* rhombohedral Mg1 O6 Ti2 Zn1 in R3, #146: r2SCAN volume of the unit cell (hexagonal axes, 30 atoms) 306.6 Å³
* tetragonal O4 Pr1 Sr1 V1 in I4mm, #107: r²SCAN+U cell volume V (Z = 2) 187.5 Å³
* InAlPb2 in P4/mmm: LDA unit-cell volume 102.3 Å³, number of formula units Z 1
* La2O2ClI in P4mm: HSE06 unit cell volume 142.8 Å³, number of atoms in the cell 6, volume per atom 23.81 Å³
* hexagonal Se1 V1 in P-6m2, #187: PET-OMAD-S (machine-learned potential) volume of the unit cell (2 atoms) 29.66 Å³
* tetragonal C1 Nb1 Si1 in P4/nmm, #129: PBEsol unit cell volume (6 atoms) 70.39 Å³
* Ag3VSSe3 in R3m: HSE06 unit-cell volume (hexagonal axes) 712.7 Å³, number of atoms in the cell 24
* MgRhSi in Pnma: PBEsol volume of the conventional unit cell (12 atoms) 182.0 Å³
* hexagonal C2 Nb4 P1 Si1 in P-6m2, #187: PET-OMAD-S (machine-learned potential) unit-cell volume (8 atoms) 108.4 Å³
* tetragonal Au1 In1 Te2 in I-42d, #122: r2SCAN conventional cell volume 533.9 Å³, number of formula units Z 4
* InGa3AlN5 in Cm: PBE volume of the conventional unit cell 245.7 Å³, number of formula units Z 2
* tetragonal Cd2 Se3 Sn2 Te1 in P4/mmm, #123: r2SCAN conventional cell volume 210.8 Å³, number of atoms in the cell 8
* monoclinic Ir1 Sb3 Sr3 in C2/m, #12: r²SCAN+rVV10 volume of the conventional unit cell 843.9 Å³, number of atoms in the cell 28
* Na2WO4 in Fd-3m: PBE unit cell volume (56 atoms) 786.7 Å³, volume per atom 14.05 Å³
* cubic Ag1 Ba1 Co1 F6 in F-43m, #216: r²SCAN+U cell volume V (Z = 4) 492.1 Å³
* TiIrBr6 in C2/c: PBE+D3(BJ) unit cell volume 846.8 Å³, number of formula units Z 4
* C8H4N2 in P21/c: r²SCAN+rVV10 volume of the conventional unit cell (Z = 2) 303.2 Å³
* rhombohedral F6 Pt1 Zn1 in R-3, #148: PBEsol cell volume V (hexagonal axes) 295.9 Å³, number of formula units Z 3
* tetragonal Zn3P2: PBE conventional cell volume 755.4 Å³, number of formula units Z 8, volume per atom 18.89 Å³
* triclinic Al2 Ga1 Zn9 in P-1, #2: HISS unit-cell volume (12 atoms) 186.3 Å³, volume per atom 15.53 Å³
* monoclinic Mo2 S2 Sb1 in P21/m, #11: MACE-MPA-0 (machine-learned potential) volume of the unit cell 192.5 Å³, number of atoms in the cell 10
* orthorhombic Al1 Pt1 Ta1 in Imma, #74: r²SCAN+rVV10 cell volume V (12 atoms) 185.1 Å³, volume per atom 15.42 Å³
* V2MoAl in P42/mmc: LDA cell volume V (Z = 2) 109.2 Å³
* monoclinic Ba1 C1 V1 in Cm, #8: r2SCAN volume of the unit cell 3864 Å³, number of atoms in the cell 144, volume per atom 26.83 Å³